DFT results

Compound, Space group, Theory, Remark, Result
melt-quenched amorphous B₂₅C₆₅N₁₀ (2.802 g/cc), -, r2SCAN+rVV10, a learned potential made the glass; this method failed its lab check; its conductivities tend to be low, Allen-Feldman thermal conductivity (100 K) 0.451 W/(m K); Allen-Feldman thermal conductivity (150 K) 0.869 W/(m K); Allen-Feldman thermal conductivity (200 K) 1.29 W/(m K); Allen-Feldman thermal conductivity (250 K) 1.67 W/(m K); Allen-Feldman thermal conductivity (400 K) 2.47 W/(m K); Allen-Feldman thermal conductivity (500 K) 2.78 W/(m K)
BiTe₂Cl₄, "P1̄, #2", r2SCAN+D3(BJ), doubtful, electron effective mass 2.58 m_e
HoNiBi, "F4̄3m, #216", HSE06, -, undoped Seebeck coefficient (300 K) 156 μV/K; undoped Seebeck coefficient (600 K) 68 μV/K; undoped Seebeck coefficient (900 K) 37 μV/K
Pd₅Tl₃(101̄2) surface, "P3̄m1, #164", r²SCAN, -, work function 4.24 eV